compound & space group & method & result \\
\hline
Cs3SbBr6 & Fm-3m & r2SCAN & unit cell volume (40 atoms) 1868 Å³; volume per atom 46.69 Å³ \\
Cd3AlGa2As3Se3 & No. 8 & PET-OMat-S (machine-learned potential) & conventional cell volume (Z = 2) 636.0 Å³ \\
Ag2Au7Sn2Bi & No. 156 & PBE & unit cell volume (12 atoms) 242.6 Å³ \\
RaSr2Cd6As6 & No. 162 & HSE06 & unit cell volume 404.4 Å³; number of formula units Z 1; volume per atom 26.96 Å³ \\
Au4MoTe4 & P21/m & r2SCAN+rVV10 & unit cell volume (Z = 8) 1747 Å³ \\
CsClF6 & No. 166 & mBEEF & cell volume (hexagonal axes) 429.5 Å³; number of atoms in the cell 24; volume per atom 17.90 Å³ \\
Sr2CuBiO6 & Fm-3m & SevenNet-0 (machine-learned potential) & cell volume V 548.5 Å³; number of atoms in the cell 40 \\
LaCeSb & No. 139 & PBE & unit cell volume (12 atoms) 371.3 Å³ \\
Ca2Pd2O5 & No. 6 & r2SCAN & volume of the unit cell (Z = 7) 789.4 Å³; volume per atom 12.53 Å³ \\
Hf3ZrPd4Ge4 & No. 8 & PBEsol & cell volume (24 atoms) 410.4 Å³ \\
SnGeTe2 & No. 123 & MACE-MPA-0 (machine-learned potential) & unit-cell volume (4 atoms) 119.6 Å³ \\
Ir3Ni & No. 123 & PET-OMat-S (machine-learned potential) & cell volume V (4 atoms) 54.51 Å³; volume per atom 13.63 Å³ \\
Cu6SnWSe8 & F-43m & B3LYP+SOC & volume of the unit cell 1568 Å³; number of formula units Z 4 \\
PdAl5F18 & No. 2 & r2SCAN & unit-cell volume 262.3 Å³; number of formula units Z 1 \\
Y2CS & No. 194 & r2SCAN & unit cell volume 153.9 Å³; number of atoms in the cell 8 \\
In7NAs6 & No. 146 & r2SCAN & cell volume (hexagonal axes, Z = 3) 1099 Å³ \\
Li4Pd5O12 & No. 15 & r2SCAN & cell volume V (Z = 4) 904.7 Å³ \\
InAlS3 & No. 12 & PET-MAD-S 1.6+D3(BJ) (machine-learned potential) & unit cell volume 460.9 Å³; number of atoms in the cell 20; volume per atom 23.05 Å³ \\
half-Heusler MgPtSb & - & r2SCAN & unit cell volume (12 atoms) 249.2 Å³; volume per atom 20.77 Å³ \\
cinnabar (HgS) & - & rev-vdW-DF2 & volume of the unit cell 146.0 Å³; number of atoms in the cell 6 \\
LaGaTe2 & No. 11 & r2SCAN+rVV10 & unit cell volume 234.9 Å³; number of atoms in the cell 8; volume per atom 29.36 Å³ \\
Cd2Zn2S3Se & No. 38 & LDA & conventional cell volume 354.3 Å³; number of atoms in the cell 16 \\
TaPt8Ga2 & C2/m & r2SCAN & unit cell volume (22 atoms) 337.0 Å³ \\
wurtzite ZnSe & - & LDA & conventional cell volume (Z = 2) 86.26 Å³ \\